According to r2SCAN, AlZrSbO6 (P4_2nm) has a strongest infrared line wavenumber of 606 cm-1, an IR intensity of the most intense mode of 1466 km/mol, a total infrared absorption intensity of 9285 km/mol and a highest infrared-active longitudinal optical mode frequency of 808 cm-1.